Simulation summary

* rhombohedral Au2Ba3 [R-3m]: r2SCAN+rVV10 lattice strain on going from bulk to free-standing monolayer 0.7 %, basal spacing of the crystal 11.40 angstrom, shortest interatomic distance between layers 4.79 angstrom